First-principles data

DFT-r2SCAN gives Ba6Sr2Pt intermetallic (Fm-3m, #225) a magnetisation μ_0M of 0.018 T and a degree of spin polarisation at the Fermi energy of -11 %.